First-principles data

TaRu$_{3}$ in Pm-3m by GGA-PBEsol → DOS within ~0.2 eV of E$_{F}$ 1.109 states/eV per atom, ⟨v$_{F}$⟩ 4.753 10⁵ m/s, modulus of rigidity (Hill average) 149.1 GPa, VRH Young's modulus 384.9 GPa, elastic stiffness coefficient c$_{11}$ 445.4 GPa, elastic stiffness coefficient c$_{12}$ 236.5 GPa
SrCaPt$_{3}$O$_{8}$ in R3m by SevenNet-0 (machine-learned potential) → transverse wave speed c$_{T}$ in a polycrystalline solid 2.266 km s⁻¹, θ$_{D}$^el 313.6 K
MgZnTe$_{2}$ in P-4m2 by DFT-LDA → V/N 29.7 Å^3/atom
Na$_{2}$(NO$_{3}$)(OH) in P1 by r2SCAN+rVV10 → D$_{calc}$ 2.09 g/cc, cohesive energy E$_{c}$ 3.78 eV/atom
Mn$_{3}$Co$_{4}$ in R-3 by r²SCAN → maximum local magnetic moment 3.10 μB, magnetisation μ$_{0M}$ 2.18 T, absolute spin polarisation at the Fermi level 77 %, min(E$_{non}$-FM) − E$_{FM}$ 100 meV per magnetic atom
B1 RbF by GGA-PBE → compression modulus 25 GPa; vs experimental value: bulk modulus 26.2 GPa (rocksalt, 293 K)
Cs$_{2}$Tl$_{3}$I$_{5}$Br$_{2}$ in Pmmm by HSE → calculated bandgap 1.83 eV
ZnSiN$_{2}$ in P3m1, at 4.5 GPa by GW (G0W0 from PBE) → calculated bandgap 2.13 eV